Simulation summary

CaMnN3 (Cmcm) was studied in DFT-r2SCAN, where its logarithmic volume derivative of the magnetic moment equals 2.02 and its modulus of hydrostatic compression equals 96.5 GPa.
PaGeSe3 (Pmc21) was studied in r2SCAN+rVV10, where its net spin moment equals 0.00 μ_B/atom.
Within r2SCAN and HSE06, KIrF6 (potassium hexafluoroiridate(V)) (R-3) is found to have an ε_inf of 2.37, a lattice contribution to the static dielectric constant of 3.09, an optical refractive index of 1.54, a birefringence Δn of 0.022, an optical reflectivity at photon energies below Eg of 0.045 and an αel of 8.71 Å³ per formula unit.
RbCr3Se3 (P63/m) was studied in r2SCAN+SOC, where its m_orb(Se) for M ∥ a equals -0.001 μB.
SrAu2ZnGa2 (P-3m1) was studied in DFT-r2SCAN, where its D(EF) with spin-orbit interaction equals 0.31 per eV per atom.
Mn4FeZnN2 (P-6m2) was studied in DFT-r2SCAN, where its net spin moment equals 0.00 μ_B/atom.
Within DFT-r2SCAN, Sc6Ir2In (Immm) is found to have a D(EF) with spin-orbit interaction of 0.98 per eV per atom.
Within DFT-HSE06, Mg4ZnO5 (I4/mmm) (-1.2% biaxial strain in the (001) plane) is found to have a calculated band gap of 4.65 eV.
Within r2SCAN+U, Na3CoF7 (Cm) is found to have an effective density of states in the valence band at 300 K of 1.2e+21 per cm³, a valence-band separation Ev1 − Ev2 within the VBM spin channel of 0.35 eV and an energy distance to the opposite-spin VBM of 0.14 eV.
MgZr2Zn (P4/mmm) was studied in DFT-HSE06 (remark: without LO-TO splitting), where its top zone-centre optical mode equals 305 1/cm.
Within DFT-r2SCAN, a (101)-oriented Zr7Sn15TaTcO48 surface (P1) is found to have an E_surf of 1.15 J m-2.
EuIrSn2 (Cmcm) was studied in PBEsol+SOC, where its density of states within about 0.2 eV of the Fermi energy equals 1.691 states/eV per atom, its maximum spin magnetic moment on a single atom equals 6.452 μB and its magnitude of the largest atomic orbital magnetic moment equals 0.383 μB.